Q: What does DFT (r2SCAN) give for a S dopant on a Se site in Ba4BiSe2 (I41/amd, no. 141) (1 out of 8)?
A: The length of lattice vector a is 10.65 Å, the unit-cell edge length c is 10.45 Å, the average distance from the dopant site to its 6 nearest neighbors is 3.222 Å and the ΔV/V (per-atom volumes) is -0.707 %.